DFT results

Q: What does r²SCAN give for a substitutionally disordered alloy of Zr6Fe0.75Pt0.25Sb2 [#189]?
A: The mixing enthalpy ΔH_mix is 2.1 meV atom⁻¹, the interaction parameter Ω is 0.101 eV per shared site, the calculated density is 7.53 g/cm3 and the (V − V_Vegard)/V_Vegard is -0.2 %.

Task: estimate the r²SCAN result for a substitutionally disordered alloy of (In0.75Rh0.25)2O3 [#167].
Answer: mixing enthalpy ΔH_mix 35.2 meV atom⁻¹, interaction parameter Ω 0.470 eV per shared site, calculated density 7.40 g/cm3 and (V − V_Vegard)/V_Vegard 0.0 %

Task: estimate the r²SCAN result for a random alloy of CuAl0.875Ga0.125Se2 [I-42d].
Answer: mixing enthalpy ΔH_mix 0.3 meV atom⁻¹, interaction parameter Ω 0.011 eV per shared site, calculated density 4.87 g/cm3 and (V − V_Vegard)/V_Vegard 0.0 %

Task: estimate the r²SCAN result for a random alloy of Y0.75Sn0.25MgCu4 [F-43m].
Answer: mixing enthalpy ΔH_mix 13.1 meV atom⁻¹, interaction parameter Ω 0.419 eV per shared site, calculated density 6.86 g/cm3 and (V − V_Vegard)/V_Vegard 0.3 %

Task: estimate the r2SCAN+U result for a substitutionally disordered alloy of GdTi0.75Sc0.25O3 [#62].
Answer: mixing enthalpy ΔH_mix 3.2 meV atom⁻¹, interaction parameter Ω 0.085 eV per shared site, spin magnetisation per atom 1.25 Bohr magnetons per atom, calculated density 6.97 g/cm3 and (V − V_Vegard)/V_Vegard 0.0 %

Q: What does r²SCAN give for a substitutionally disordered alloy of V0.5Nb0.5Pt2 [#71]?
A: The mixing enthalpy ΔH_mix is 8.1 meV atom⁻¹, the interaction parameter Ω is 0.097 eV per shared site, the spin magnetisation per atom is 0.00 Bohr magnetons per atom, the calculated density is 16.83 g/cm3 and the (V − V_Vegard)/V_Vegard is 0.1 %.